Crystal; Symmetry; Case; Method; Remark; Result
cubic Sr₂CoTaO₆; Fm3̄m, No. 225; native oxygen interstitial, under the most favorable growth conditions for the defect; r2SCAN with HSE06 band edges; further charges may be stable; defect formation energy with E_F halfway between the VBM and CBM 3.10 eV
orthorhombic C₂H₆MgO₆ (magnesium formate dihydrate); Pbca, No. 61; -; HSE06; -; calculated bandgap energy 6.9 eV
rhombohedral AlB₄Sb₃As₂; R3m, No. 160; -; r2SCAN; -; average volume per atom 18 Å³/atom
orthorhombic Y₅Sb₄Te; Immm, No. 71; -; r2SCAN+rVV10; -; "VLT (10 nm film) 36 %; hyperbolic spectral bandwidth Δ(ħω) 0.00 eV; mean ε2 over 800–2500 nm (interband only, no Drude term) 3.1"
CrOCl; Pmmn; at 300 K; r2SCAN+U+rVV10; -; "cubic anharmonic force as a percentage of the harmonic force at classical thermal displacements 14; percentage share of four-phonon interactions in the scattering of heat-conducting phonons 12; coherence contribution to lattice thermal conductivity in percent 0.00"
monoclinic Cu2GeS3; Cc; Cu 2p3/2 core level; HSE06; -; electron binding energy with the valence band edge E_v taken as zero 929.72 eV
monoclinic Cr₃FeAs₄; P2/m, No. 10; -; r2SCAN; -; C46 1.9 GPa
monoclinic La₃AgO₆; P2/m, No. 10; lanthanum antisite on the silver site; HSE06; further charges may be stable; "ε(3+/2+) − E_v 0.54 eV; E_c − ε(3+/2+) 1.93 eV; ε(2+/0) − E_v 0.98 eV; E_c − ε(2+/0) 1.48 eV"
monoclinic NpSn₂Cl₈; C2/m, No. 12; -; HSE06; -; calculated bandgap energy 2.6 eV
R3m Ga3PO7(11-20) on P21/c La2SiO5(010); -; -; r2SCAN+rVV10 with HSE06 band edges; -; "barrier height for holes going from Ga₃PO₇ to La₂SiO₅ -0.826 eV; barrier height for electrons going from La₂SiO₅ to Ga₃PO₇ -1.60 eV"
rhombohedral C₄Cl₃CoO₄Si; R3, No. 146; -0.75% strain applied along the [112̄0] axis; HSE06+BSE; -; "lowest bright exciton energy 3.108 eV; refractive index at λ = 589 nm from the Bethe–Salpeter equation 1.794"
monoclinic RbSr₂LaBr₈; P2/m, No. 10; -; HSE06; -; "calculated lowest direct bandgap 5.20 eV; calculated E_gap with SO coupling 5.11 eV; calculated direct band gap with SOC 5.14 eV"
ZnBe3Se4; P-43m; -; TASK; -; calculated direct–fundamental bandgap difference (TASK) 0.00 eV
tetragonal Mg₅In₂Ga; I4/mmm, No. 139; (1 0 0) slab, thickness t = 4.5 Å; r2SCAN; -; "mean nearest-neighbour distance 2.925 angstrom; film thickness (nucleus to nucleus) 3.089 angstrom; min. internuclear distance 2.774 angstrom"
orthorhombic BaBe₂Si₂O₇; Pmn2₁, No. 31; beryllium-site nickel; HSE06; -; "ε(+/0) − E_v 1.67 eV; E_c − ε(+/0) 5.97 eV; ε(0/−) − E_v 5.14 eV; E_c − ε(0/−) 2.50 eV; ε(−/2−) − E_v 6.34 eV; E_c − ε(−/2−) 1.30 eV"
a-Si₀.₈₇₅N₀.₁₂₅:H (12 at.% H, density 2.346 g/cm³); -; -; r2SCAN+rVV10; a learned potential made the glass; "minimum thermal conductivity κ_min at room temperature from the Cahill model 1.1 W m-1 K-1; high-temperature k_min from the Cahill model 1.4 W m-1 K-1; compressional wave velocity 7.73 km/s; shear wave speed 4.39 km/s"